NbMo2SiC4 in P3m1, P3m1 atomic arrangement with 30% mixed pairs / mBEEF (remark: doubtful: it includes the strain energy of another functional's geometry) / E − E(P3m1 order, 20% unlike pairs) 13.20 meV/atom
CdHg3STe3 in R3m / r2SCAN+rVV10 (remark: doubtful: the gap is so narrow that the bands may be crossed or inverted) / computed minimum direct energy gap 0.033 eV